Within r2SCAN, K3NaCr2O8 (space group P-3m1) is found to have a main component V_zz of the EFG tensor at Na of -0.61 ×10²¹ V/m², a η of the EFG at Na of 0.00, an unsigned quadrupole coupling constant (QCC) of Na of 1.53 MHz, a highest nuclear quadrupole resonance frequency of sodium of 0.765 MHz, a main component V_zz of the EFG tensor at Cr of -1.68 ×10²¹ V/m² and a η of the EFG at Cr of 0.00.
Sc2MnZn16 (space group R3m) was studied in r2SCAN, where its main component V_zz of the EFG tensor at Mn equals -0.87 ×10²¹ V/m², its η of the EFG at Mn equals 0.00, its unsigned quadrupole coupling constant (QCC) of Mn equals 6.93 MHz and its highest nuclear quadrupole resonance frequency of manganese equals 2.08 MHz.
monoclinic RhBi2S4Cl (space group No. 12) was studied in r2SCAN+rVV10, where its main component V_zz of the EFG tensor at Cl equals -8.11 ×10²¹ V/m², its η of the EFG at Cl equals 0.67, its unsigned quadrupole coupling constant (QCC) of Cl equals 16.0 MHz and its highest nuclear quadrupole resonance frequency of chlorine equals 8.59 MHz.
Sc5TiGa6 (space group C2/m) was studied in r2SCAN, where its main component V_zz of the EFG tensor at Ti equals 0.73 ×10²¹ V/m², its η of the EFG at Ti equals 0.96, its unsigned quadrupole coupling constant (QCC) of Ti equals 4.37 MHz and its highest nuclear quadrupole resonance frequency of titanium equals 0.844 MHz.
Within r2SCAN, Mg2ZrIn4Sn (space group I4/mmm) is found to have a main component V_zz of the EFG tensor at Sn of 2.19 ×10²¹ V/m² and a η of the EFG at Sn of 0.00.
Rb2(H3PO4)(SeO4) (space group Pc) was studied in r2SCAN, where its main component V_zz of the EFG tensor at P equals -4.62 ×10²¹ V/m², its η of the EFG at P equals 0.23, its main component V_zz of the EFG tensor at Se equals -2.85 ×10²¹ V/m² and its η of the EFG at Se equals 0.43.
Within r2SCAN+U, triclinic TiCr2FeO6 (space group No. 1) is found to have a main component V_zz of the EFG tensor at Fe of 18.9 ×10²¹ V/m², a η of the EFG at Fe of 0.04, a main component V_zz of the EFG tensor at Ti of 3.11 ×10²¹ V/m², a η of the EFG at Ti of 0.31, an unsigned quadrupole coupling constant (QCC) of Ti of 18.5 MHz and a highest nuclear quadrupole resonance frequency of titanium of 3.94 MHz.
Ni2Au2Zn3 (space group C2/m) was studied in r2SCAN, where its main component V_zz of the EFG tensor at Ni equals -0.76 ×10²¹ V/m², its η of the EFG at Ni equals 0.43, its unsigned quadrupole coupling constant (QCC) of Ni equals 2.98 MHz and its highest nuclear quadrupole resonance frequency of nickel equals 1.54 MHz.
Within r2SCAN, rhombohedral Al3Co8Fe4Si (space group No. 166) is found to have a main component V_zz of the EFG tensor at Si of -0.62 ×10²¹ V/m² and a η of the EFG at Si of 0.00.
monoclinic PaSr2Rb3O6 (space group No. 12) was studied in r2SCAN, where its main component V_zz of the EFG tensor at Sr equals 8.46 ×10²¹ V/m², its η of the EFG at Sr equals 0.04, its unsigned quadrupole coupling constant (QCC) of Sr equals 62.4 MHz, its highest nuclear quadrupole resonance frequency of strontium equals 10.4 MHz, its main component V_zz of the EFG tensor at Pa equals 29.3 ×10²¹ V/m² and its η of the EFG at Pa equals 0.03.
Within r2SCAN, rhombohedral SnHgLi6 (space group No. 166) is found to have a main component V_zz of the EFG tensor at Sn of 6.37 ×10²¹ V/m² and a η of the EFG at Sn of 0.00.
Within r2SCAN, AgHfTeO6 (space group C2/c) is found to have a main component V_zz of the EFG tensor at Ag of -8.30 ×10²¹ V/m², a η of the EFG at Ag of 0.47, a main component V_zz of the EFG tensor at Hf of 31.2 ×10²¹ V/m², a η of the EFG at Hf of 0.46, an unsigned quadrupole coupling constant (QCC) of Hf of 2543 MHz and a highest nuclear quadrupole resonance frequency of hafnium of 533 MHz.
Within r2SCAN, Zr2Rh2Sn (space group P4/mbm) is found to have a main component V_zz of the EFG tensor at Sn of 10.8 ×10²¹ V/m² and a η of the EFG at Sn of 0.00.
tetragonal CuPbCs2F6 (space group No. 139) was studied in r2SCAN+U, where its main component V_zz of the EFG tensor at Cu equals -24.3 ×10²¹ V/m², its η of the EFG at Cu equals 0.00, its unsigned quadrupole coupling constant (QCC) of Cu equals 129 MHz and its highest nuclear quadrupole resonance frequency of copper equals 64.6 MHz.
cubic CrTlCs2F6 (space group No. 225) was studied in r2SCAN+U, where its main component V_zz of the EFG tensor at Cs equals 0.00 ×10²¹ V/m², its main component V_zz of the EFG tensor at Tl equals 0.00 ×10²¹ V/m², its main component V_zz of the EFG tensor at Cr equals 0.00 ×10²¹ V/m², its main component V_zz of the EFG tensor at F equals 8.02 ×10²¹ V/m² and its η of the EFG at F equals 0.00.
Within r2SCAN, rhombohedral Ba2GeIr3O12 (space group No. 166) is found to have a main component V_zz of the EFG tensor at Ba of -0.82 ×10²¹ V/m², a η of the EFG at Ba of 0.00, an unsigned quadrupole coupling constant (QCC) of Ba of 4.67 MHz and a highest nuclear quadrupole resonance frequency of barium of 2.33 MHz.
trigonal ZrTeSe (space group No. 156) was studied in r2SCAN+rVV10, where its main component V_zz of the EFG tensor at Se equals 2.25 ×10²¹ V/m² and its η of the EFG at Se equals 0.00.
rhombohedral CrTlS2 (space group No. 160) was studied in r2SCAN, where its main component V_zz of the EFG tensor at Tl equals -11.5 ×10²¹ V/m², its η of the EFG at Tl equals 0.00, its main component V_zz of the EFG tensor at Cr equals 1.16 ×10²¹ V/m², its η of the EFG at Cr equals 0.00, its unsigned quadrupole coupling constant (QCC) of Cr equals 4.21 MHz and its highest nuclear quadrupole resonance frequency of chromium equals 2.11 MHz.
Within r2SCAN, Cs2RbAl3F12 (space group R-3m) is found to have a main component V_zz of the EFG tensor at Cs of -6.41 ×10²¹ V/m², a η of the EFG at Cs of 0.00, an unsigned quadrupole coupling constant (QCC) of Cs of 0.532 MHz, a highest nuclear quadrupole resonance frequency of cesium of 0.114 MHz, a main component V_zz of the EFG tensor at Rb of 1.12 ×10²¹ V/m² and a η of the EFG at Rb of 0.00.
trigonal Sn2Ti6C (space group No. 164) was studied in r2SCAN, where its main component V_zz of the EFG tensor at Ti equals -5.43 ×10²¹ V/m², its η of the EFG at Ti equals 0.82, its unsigned quadrupole coupling constant (QCC) of Ti equals 32.4 MHz, its highest nuclear quadrupole resonance frequency of titanium equals 6.45 MHz, its main component V_zz of the EFG tensor at Sn equals 0.58 ×10²¹ V/m² and its η of the EFG at Sn equals 0.00.
Within r2SCAN, BaPdNpS3 (space group P21/m) is found to have a main component V_zz of the EFG tensor at Ba of -6.36 ×10²¹ V/m², a η of the EFG at Ba of 0.09, an unsigned quadrupole coupling constant (QCC) of Ba of 36.3 MHz and a highest nuclear quadrupole resonance frequency of barium of 18.2 MHz.
tetragonal BiLiF4 (space group No. 88) was studied in r2SCAN, where its main component V_zz of the EFG tensor at Li equals 0.091 ×10²¹ V/m², its η of the EFG at Li equals 0.00, its unsigned quadrupole coupling constant (QCC) of Li equals 0.088 MHz, its highest nuclear quadrupole resonance frequency of lithium equals 0.044 MHz, its main component V_zz of the EFG tensor at Bi equals -3.14 ×10²¹ V/m² and its η of the EFG at Bi equals 0.00.
hexagonal Co3HoB2 (space group No. 191) was studied in r2SCAN, where its main component V_zz of the EFG tensor at Co equals 4.18 ×10²¹ V/m², its η of the EFG at Co equals 0.74, its unsigned quadrupole coupling constant (QCC) of Co equals 42.5 MHz, its highest nuclear quadrupole resonance frequency of cobalt equals 8.57 MHz, its main component V_zz of the EFG tensor at B equals -0.24 ×10²¹ V/m² and its η of the EFG at B equals 0.13.
Within r2SCAN, rhombohedral TlIO3 (thallium(I) iodate) (space group No. 160) is found to have a main component V_zz of the EFG tensor at O of 13.8 ×10²¹ V/m², a η of the EFG at O of 0.04, an unsigned quadrupole coupling constant (QCC) of O of 8.52 MHz and a highest nuclear quadrupole resonance frequency of oxygen of 2.56 MHz.
Within r2SCAN, monoclinic Mg5AgSe6 (space group No. 12) is found to have a main component V_zz of the EFG tensor at Ag of -3.85 ×10²¹ V/m² and a η of the EFG at Ag of 0.12.
monoclinic TcO3F (pertechnetyl fluoride) (space group No. 14) was studied in r2SCAN+rVV10, where its main component V_zz of the EFG tensor at Tc equals 7.84 ×10²¹ V/m², its η of the EFG at Tc equals 0.70, its unsigned quadrupole coupling constant (QCC) of Tc equals 24.5 MHz, its highest nuclear quadrupole resonance frequency of technetium equals 3.91 MHz, its main component V_zz of the EFG tensor at F equals 10.1 ×10²¹ V/m² and its η of the EFG at F equals 0.82.
Within r2SCAN, orthorhombic ordered CaIn0.25Ga0.75 (space group No. 25) is found to have a main component V_zz of the EFG tensor at In of 12.9 ×10²¹ V/m², a η of the EFG at In of 0.08, an unsigned quadrupole coupling constant (QCC) of In of 241 MHz and a highest nuclear quadrupole resonance frequency of indium of 40.1 MHz.
Within r2SCAN, tetragonal ZnNd2BaO5 (space group No. 140) is found to have a main component V_zz of the EFG tensor at Ba of -7.22 ×10²¹ V/m², a η of the EFG at Ba of 0.00, an unsigned quadrupole coupling constant (QCC) of Ba of 41.2 MHz, a highest nuclear quadrupole resonance frequency of barium of 20.6 MHz, a main component V_zz of the EFG tensor at Zn of -6.19 ×10²¹ V/m² and a η of the EFG at Zn of 0.00.
Within r2SCAN+rVV10, rhombohedral Tl2CaC2O6 (space group No. 166) is found to have a main component V_zz of the EFG tensor at Tl of 11.6 ×10²¹ V/m², a η of the EFG at Tl of 0.00, a main component V_zz of the EFG tensor at Ca of 1.03 ×10²¹ V/m², a η of the EFG at Ca of 0.00, an unsigned quadrupole coupling constant (QCC) of Ca of 1.02 MHz and a highest nuclear quadrupole resonance frequency of calcium of 0.218 MHz.
Within r2SCAN+U, rhombohedral CoSiF6 (cobalt(II) hexafluorosilicate) (space group No. 148) is found to have a main component V_zz of the EFG tensor at F of 14.5 ×10²¹ V/m² and a η of the EFG at F of 0.16.
Within r2SCAN, rhombohedral Ga2Au4CuY (space group No. 166) is found to have a main component V_zz of the EFG tensor at Ga of 4.01 ×10²¹ V/m², a η of the EFG at Ga of 0.00, an unsigned quadrupole coupling constant (QCC) of Ga of 16.6 MHz and a highest nuclear quadrupole resonance frequency of gallium of 8.29 MHz.
tetragonal Bi4Zr (space group No. 121) was studied in r2SCAN+rVV10, where its main component V_zz of the EFG tensor at Zr equals -4.17 ×10²¹ V/m², its η of the EFG at Zr equals 0.00, its unsigned quadrupole coupling constant (QCC) of Zr equals 17.8 MHz, its highest nuclear quadrupole resonance frequency of zirconium equals 5.33 MHz, its main component V_zz of the EFG tensor at Bi equals -81.2 ×10²¹ V/m² and its η of the EFG at Bi equals 0.11.